Y2Te3 (space group C2/m), at 600 K by r2SCAN+rVV10 => lattice thermal conductivity along the a axis within a single 100 nm grain 1.3 W m⁻¹ K⁻¹, single-grain lattice thermal conductivity κl (b axis, 100 nm grain) 1.2 W m⁻¹ K⁻¹, single-grain lattice thermal conductivity κl (c axis, 100 nm grain) 1.1 W m⁻¹ K⁻¹
RbI3 (space group Pnma), at 300 K by r2SCAN+rVV10 => lattice thermal conductivity along the a axis within a single 100 nm grain 0.28 W m⁻¹ K⁻¹, single-grain lattice thermal conductivity κl (b axis, 100 nm grain) 0.21 W m⁻¹ K⁻¹, single-grain lattice thermal conductivity κl (c axis, 100 nm grain) 0.26 W m⁻¹ K⁻¹
InYBa3S6 (space group R-3c), at 300 K by r2SCAN+rVV10 => lattice thermal conductivity along the a axis within a single 100 nm grain 1.2 W m⁻¹ K⁻¹, single-grain lattice thermal conductivity κl (b axis, 100 nm grain) 1.2 W m⁻¹ K⁻¹, single-grain lattice thermal conductivity κl (c axis, 100 nm grain) 1.8 W m⁻¹ K⁻¹
CrCoS3 (space group P2_1/m), at 300 K by r2SCAN => lattice thermal conductivity along the a axis within a single 100 nm grain 5.1 W m⁻¹ K⁻¹, single-grain lattice thermal conductivity κl (b axis, 100 nm grain) 13 W m⁻¹ K⁻¹, single-grain lattice thermal conductivity κl (c axis, 100 nm grain) 3.5 W m⁻¹ K⁻¹